Simulation summary

We ran GGA-PBEsol on monoclinic Si₅C₃SnGe (Cm) (remark: doubtful: the cell and its end members may not have kept one structure) and found that its energy of mixing ΔE_mix (reference states: Si₅C₃Ge₂ and Si₅C₃Sn₂, both in space group Imm2) is 8.387 meV per atom.